DFT-r2SCAN run on Ag3RhHfO5 [Pc] finished: mass density = 8.11 g/cm³, decomposition energy (negative if stable) = 44 meV/atom, atomization energy per atom = 4.90 eV/atom
r²SCAN+rVV10 run on PuBr3-type americium tribromide finished: total magnetic moment per atom = 1.5 μB/atom